Calculated properties

## GaGe2Bi (#122)
r2SCAN+rVV10 results
G: 31 GPa
elastic modulus: 79 GPa

## ScAgS2 (#164)
DFT-r2SCAN results
G: 19.8 GPa
elastic modulus: 54.9 GPa
Poisson's ratio ν: 0.38
density ρ: 4.68 g/cm³
bulk modulus B: 77.5 GPa
elastic anisotropy (universal index): 5.3

## IrMgB (#180)
r2SCAN+rVV10 results
G: 81 GPa
elastic modulus: 213 GPa

## HfSc3Ag3S8 (#12)
DFT-r2SCAN results
G: 15.5 GPa
elastic modulus: 40.7 GPa
Poisson's ratio ν: 0.31
density ρ: 4.67 g/cm³
bulk modulus B: 9.8 GPa
elastic anisotropy (universal index): 30

## Rh4SiAs3 (Pm)
DFT-r2SCAN results
G: 77.3 GPa
elastic modulus: 203 GPa
Poisson's ratio ν: 0.31
density ρ: 9.11 g/cm³
bulk modulus B: 180 GPa
elastic anisotropy (universal index): 0.25

## InBa2NaTe3 (#160)
DFT-r2SCAN results
G: 6 GPa
elastic modulus: 16 GPa

## La3Ru2Ag (P4/mmm)
DFT-r2SCAN results
G: 17.2 GPa
elastic modulus: 47.8 GPa
Poisson's ratio ν: 0.39
density ρ: 8.33 g/cm³
bulk modulus B: 72.3 GPa
elastic anisotropy (universal index): 2.6

## Sc3MgS4 (#139)
DFT-r2SCAN results
G: 60.8 GPa
elastic modulus: 151 GPa
Poisson's ratio ν: 0.25
density ρ: 3.37 g/cm³
bulk modulus B: 99.1 GPa
elastic anisotropy (universal index): 0.76

## SbP5 (#8)
r2SCAN+rVV10 results
G: 16.9 GPa
elastic modulus: 41.0 GPa
Poisson's ratio ν: 0.21
density ρ: 3.29 g/cm³
bulk modulus B: 12.5 GPa
elastic anisotropy (universal index): 8.6

## Hf6BP2 (#189)
DFT-r2SCAN results
G: 106 GPa
elastic modulus: 260 GPa
Poisson's ratio ν: 0.23
density ρ: 12.3 g/cm³
bulk modulus B: 161 GPa
elastic anisotropy (universal index): 0.11

## AlCa3 (#62)
DFT-r2SCAN results
G: 14.4 GPa
elastic modulus: 36.3 GPa
Poisson's ratio ν: 0.26
density ρ: 1.75 g/cm³
bulk modulus B: 23.3 GPa
elastic anisotropy (universal index): 1.6
observed: AlCa3 (amorphous): density = 1.8 g/cm³

## BaNb2O3(PO4)2 (R-3c)
DFT-r2SCAN results
G: 46.3 GPa
elastic modulus: 104 GPa
Poisson's ratio ν: 0.13
density ρ: 4.22 g/cm³
bulk modulus B: 46.2 GPa
elastic anisotropy (universal index): 0.57

## SbTe (#166)
r2SCAN+D4 results
G: 12 GPa
elastic modulus: 34 GPa

## OsO2F3 (#7)
r2SCAN+rVV10 results
G: 15.0 GPa
elastic modulus: 36.9 GPa
Poisson's ratio ν: 0.23
density ρ: 6.03 g/cm³
bulk modulus B: 22.5 GPa
elastic anisotropy (universal index): 0.58

## NiPdO2 (I4122)
r2SCAN+U results
G: 41 GPa
elastic modulus: 114 GPa

## Ni4CoAc (#65)
DFT-PBEsol results
G: 57 GPa
elastic modulus: 150 GPa